DFT results

Task: estimate the revM11 result for Al₃In₃Sb₂As₄ (space group P3m1, #156) (at 3 GPa).
Answer: calculated band-gap energy 5.23 eV

Task: estimate the DFT (PBEsol) result for intermetallic Ta₂Li (space group P2₁/m, #11) (at 20 GPa).
Answer: minimum optical phonon frequency ω_min at the Γ point (imaginary modes negative) 68.27 cm^-1

Task: estimate the DFT (r2SCAN) result for intermetallic Sr₄Pd₄Al (space group P4₂/n, #86).
Answer: colour parameter L* 77, a* 4, CIELAB b* (+ yellow, − blue) 10 and C* 11

Q: What does DFT (r2SCAN) give for intermetallic Y₂TiPd₉ (space group P4/mmm, #123)?
A: The main component V_zz of the EFG tensor at Y is 0.43 ×10²¹ V/m², the η of the EFG at Y is 0.00, the main component V_zz of the EFG tensor at Ti is -0.67 ×10²¹ V/m², the η of the EFG at Ti is 0.00, the magnitude of e²qQ/h at the Ti site is 3.98 MHz and the highest Ti NQR frequency is 0.852 MHz.

Q: What does hybrid DFT (HSE06) give for CaHfP₂O₈ (space group P3̄m1, #164)?
A: The calculated band-gap energy is 5.77 eV.

Q: What does DFT (r2SCAN) give for intermetallic Y₂ZnAl₃ (space group Fmmm, #69)?
A: The main component V_zz of the EFG tensor at Zn is 5.02 ×10²¹ V/m², the η of the EFG at Zn is 0.03, the magnitude of e²qQ/h at the Zn site is 14.8 MHz and the highest Zn NQR frequency is 4.44 MHz.

Q: What does DFT (r2SCAN) give for the (001) face of strontium gold gallium silicide (Sr₂Au₃Ga₄Si) (space group P4̄m2, #115) (outermost layer half a plane of Au, subsurface Sr)?
A: The work function Φ is 3.17 eV.

Q: What does r2SCAN+U give for CrLiNa₃SbO₆ (space group C2, #5)?
A: The largest on-site spin moment (sphere-integrated) is 2.47 μB.